Simulation summary

Within r2SCAN with HSE06 band edges, a lithium-on-strontium substitution in strontium thiocyanate (Sr(SCN)2) (space group C2/c) (Δμ from equilibrium with the host's decomposition products) (remark: further charges may be stable) is found to have a defect formation energy of the 0 charge state for E_F at the valence band edge of 1.73 eV and a defect formation energy of the -1 charge state for E_F at the valence band edge of 3.05 eV. Within r2SCAN with HSE06 band edges, a hydrogen interstitial defect in magnesium selenate (MgSeO4) (space group Cmcm) (Δμ from equilibrium with the host's decomposition products) is found to have a defect formation energy of the +1 charge state for E_F at the valence band edge of -1.44 eV, a defect formation energy of the 0 charge state for E_F at the valence band edge of 2.15 eV and a defect formation energy of the -1 charge state for E_F at the valence band edge of 6.05 eV. Within r2SCAN with HSE06 band edges, a magnesium-on-indium substitution in Sc4In2O9 (space group P-3c1) (at the allowed chemical potentials that minimize its formation energy) (remark: further charges may be stable) is found to have a defect formation energy of the +1 charge state for E_F at the valence band edge of 2.20 eV, a defect formation energy of the 0 charge state for E_F at the valence band edge of 1.68 eV and a defect formation energy of the -1 charge state for E_F at the valence band edge of 2.64 eV. A bromine-on-selenium substitution in Rb2Se2 (space group P-62m) (Wyck. 4h, x/a = 1/3, y/b = 2/3, z/c = 0.2, growth limit with the lowest defect E_f) was studied in r2SCAN+rVV10 with HSE06 band edges (remark: further charges may be stable), where its defect formation energy of the +1 charge state for E_F at the valence band edge equals 0.54 eV, its defect formation energy of the 0 charge state for E_F at the valence band edge equals 0.51 eV and its defect formation energy of the -1 charge state for E_F at the valence band edge equals 1.57 eV. Within r2SCAN+rVV10 with HSE06 band edges, Ce on Cd's site in Cd3ZnTe4 (space group I-42m) (site 2a at 0 0 0, in the growth that favours it most) (remark: further charges may be stable) is found to have a defect formation energy of the +2 charge state for E_F at the valence band edge of 1.13 eV and a defect formation energy of the +1 charge state for E_F at the valence band edge of 0.53 eV. A native selenium interstitial in ordered Cd0.5Zn0.5Se (space group Pmn21) (at the allowed chemical potentials that minimize its formation energy) was studied in r2SCAN+rVV10 with HSE06 band edges, where its defect formation energy of the +2 charge state for E_F at the valence band edge equals 1.39 eV, its defect formation energy of the +1 charge state for E_F at the valence band edge equals 1.14 eV, its defect formation energy of the 0 charge state for E_F at the valence band edge equals 1.39 eV, its defect formation energy of the -1 charge state for E_F at the valence band edge equals 4.10 eV and its defect formation energy of the -2 charge state for E_F at the valence band edge equals 5.75 eV. Antisite silicon on the nitrogen sublattice in orthorhombic beryllium silicon nitride (space group Pna21) (Wyckoff position 4a at (0.08, 0.62, 0.37), chemical potentials most favourable to the defect) was studied in r2SCAN with HSE06 band edges (remark: further charges may be stable), where its defect formation energy of the +3 charge state for E_F at the valence band edge equals 0.37 eV, its defect formation energy of the +2 charge state for E_F at the valence band edge equals 2.12 eV, its defect formation energy of the +1 charge state for E_F at the valence band edge equals 4.44 eV, its defect formation energy of the 0 charge state for E_F at the valence band edge equals 7.16 eV and its defect formation energy of the -1 charge state for E_F at the valence band edge equals 11.05 eV. Within r2SCAN+rVV10 with HSE06 band edges, a native arsenic interstitial in K4ZnAs2 (space group R-3m) (at the allowed chemical potentials that minimize its formation energy) (remark: further charges may be stable) is found to have a defect formation energy of the +1 charge state for E_F at the valence band edge of 1.04 eV, a defect formation energy of the 0 charge state for E_F at the valence band edge of 0.95 eV and a defect formation energy of the -1 charge state for E_F at the valence band edge of 2.63 eV.